Computed values

Compound, Space group, System, Method, Result
Ge4Ir3La2Rh, P-4m2, -, MGGAC, reflectivity R(λ = 589 nm) 49.89 %; 589 nm refractive index 2.459; 589 nm extinction coefficient 2.768; 193 nm refractive index 2.092; 193 nm extinction coefficient 1.907
Au5Mn2, C2/m, ferromagnetic (010) planes stacked antiferromagnetically, GGA-PBEsol, reflectivity R(λ = 589 nm) 62.34 %; 589 nm refractive index 3.085; 589 nm extinction coefficient 4.010; 193 nm refractive index 1.162; 193 nm extinction coefficient 1.620
CZTSe (Cu2ZnSnSe4), Fmm2, -, GGA-PBEsol, reflectivity R(λ = 589 nm) 29.09 %; 589 nm refractive index 3.106; 589 nm extinction coefficient 0.814; 193 nm refractive index 1.912; 193 nm extinction coefficient 2.128
Lu3Sb4Sc, Pm-3m, under uniaxial strain of -3% in the [111] direction, r²SCAN, reflectivity R(λ = 589 nm) 41.00 %; 589 nm refractive index 3.612; 193 nm refractive index 1.540; 193 nm extinction coefficient 1.993